DFT results

| Formula | Symmetry | Theory | Remark | Result |
|---|---|---|---|---|
| ZnB2S4 | I-4 | r2SCAN+rVV10 | - | unit-cell volume 217.3 Å³; number of formula units Z 2; volume per atom 15.52 Å³ |
| Ni8CuAg5 | Amm2 | EAM (force field) | - | cell volume (28 atoms) 382.0 Å³ |
| Cs2PbSnI6 | P4/m | PBEsol | - | unit cell volume 463.0 Å³; number of atoms in the cell 10 |
| RhIrCu2B2 | Cc | r2SCAN | - | cell volume V 276.0 Å³; number of formula units Z 4; volume per atom 11.50 Å³ |
| Ti2MnIr2ZnAl2 | P-4m2 | r2SCAN | - | volume of the unit cell (Z = 1) 110.6 Å³ |
| K4Pd2TeSe3 | Cm | HSE06 | - | volume of the conventional unit cell 594.0 Å³; number of formula units Z 2; volume per atom 29.70 Å³ |
| LiHfRhGe | F-43m | MS2 | - | unit cell volume 234.8 Å³; number of formula units Z 4 |
| Mn2Sn | P63/mmc | r2SCAN | - | conventional cell volume (Z = 2) 106.5 Å³ |
| Fe3Co2Ni | P-3m1 | PBEsol | - | unit cell volume (6 atoms) 66.48 Å³ |
| Sr2S3 | P-1 | PBEsol | - | cell volume 126.2 Å³; number of atoms in the cell 5 |
| CePt2Si2 | P4/nmm | r2SCAN | - | conventional cell volume (Z = 2) 178.3 Å³ |
| Si3C | R3m | PBE | - | volume of the unit cell (hexagonal axes) 178.0 Å³; number of formula units Z 3 |
| Mg3Hg12WS16 | I-43m | r2SCAN+rVV10 | - | unit cell volume (Z = 2) 1598 Å³ |
| Rh2Al2Sn | P-3m1 | r2SCAN+SOC | - | conventional cell volume 83.62 Å³; number of atoms in the cell 5 |
| CuSeO3 | P-1 | rVV10 | not the ground state | cell volume 143.5 Å³; number of formula units Z 2 |
| LaSc2Ni | P4/mmm | BEEF-vdW | - | volume of the unit cell 92.24 Å³; number of formula units Z 1; volume per atom 23.06 Å³ |
| Na2Ni2MnO6 | C2/m | r2SCAN+U | - | conventional cell volume 234.1 Å³; number of formula units Z 2 |
| SrCoAs2O7 | P21/c | r2SCAN+U | - | cell volume V 608.1 Å³; number of formula units Z 4; volume per atom 13.82 Å³ |
| Pt3Ir2Co5 | P3m1 | r2SCAN | - | cell volume V 132.1 Å³; number of formula units Z 1 |
| V6AlP | Pm-3 | r2SCAN | - | unit cell volume 103.4 Å³; number of atoms in the cell 8 |
| Sc2O2Se | P-3m1 | r2SCAN | - | unit-cell volume (Z = 1) 71.60 Å³ |
| β-GaS | P63/mmc | PBE+D3(BJ) | - | cell volume V (Z = 4) 174.1 Å³ |
| Ti4C2AsSe | P-6m2 | LDA | - | conventional cell volume 102.7 Å³; number of atoms in the cell 8 |
| K2PdF3Br | Amm2 | PBEsol | - | conventional cell volume 280.1 Å³; number of formula units Z 2 |
| BAl3P2As2 | P3m1 | GFN1-xTB (tight binding) | - | volume of the unit cell (Z = 1) 153.9 Å³ |
| HfNiRh2 | P4/mmm | r2SCAN | - | unit-cell volume (4 atoms) 57.40 Å³ |
| Mo6PtIr | Pm-3 | PBEsol | - | unit cell volume 121.2 Å³; number of atoms in the cell 8 |
| ZrFeSn2 | Pmma | r2SCAN | - | unit cell volume (Z = 20) 1622 Å³; volume per atom 20.28 Å³ |
| hexagonal YSi2 | - | PET-MAD-S 1.6 (machine-learned potential) | - | cell volume 57.55 Å³; number of formula units Z 1; volume per atom 19.18 Å³ |
| BeSnF4 | P21/m | rev-vdW-DF2 | - | volume of the conventional unit cell (12 atoms) 173.5 Å³ |
| BaCa7Sn16O40 | Fmm2 | HSE06 | - | unit cell volume 3681 Å³; number of formula units Z 4; volume per atom 14.38 Å³ |
| BeHg3S2Te2 | R3m | PET-OMat-S (machine-learned potential) | - | unit cell volume (hexagonal axes, 24 atoms) 675.0 Å³ |